## zinc-blende AlP (F$\bar{4}$3m)
r2SCAN, harmonic results
band-edge frequency ratio f$_{upper}$/f$_{lower}$ of the first phononic bandgap calculated with r2SCAN (1 if no gap exists): 1
r2SCAN zero-point vibrational energy: 57.4 meV/atom
lattice vibrational entropy (r2SCAN, T = 298 K): 40.6 J/(mol K)
lab value: standard entropy 11.3 cal/(mol K) (298 K)

## Dy2O3 (Pbcn)
r2SCAN, harmonic results
band-edge frequency ratio f$_{upper}$/f$_{lower}$ of the first phononic bandgap calculated with r2SCAN (1 if no gap exists): 1
r2SCAN zero-point vibrational energy: 54.8 meV/atom
lattice vibrational entropy (r2SCAN, T = 298 K): 117.0 J/(mol K)
lab value: Dy2O3 (Ia-3): standard entropy 35.8 cal/(mol K) (298.15 K, includes estimated low-temperature extrapolation, cryogenic heat capacity)

## Ba$_{3}$CrO$_{6}$ (Cmc2$_{1}$)
r2SCAN, harmonic results
band-edge frequency ratio f$_{upper}$/f$_{lower}$ of the first phononic bandgap calculated with r2SCAN (1 if no gap exists): 1.2
r2SCAN zero-point vibrational energy: 55.4 meV/atom
lattice vibrational entropy (r2SCAN, T = 298 K): 290 J/(mol K)

## CaAl$_{2}$SiS$_{6}$ (P4/ncc)
r2SCAN, harmonic results
band-edge frequency ratio f$_{upper}$/f$_{lower}$ of the first phononic bandgap calculated with r2SCAN (1 if no gap exists): 1.03
r2SCAN zero-point vibrational energy: 50.1 meV/atom
lattice vibrational entropy (r2SCAN, T = 298 K): 258 J/(mol K)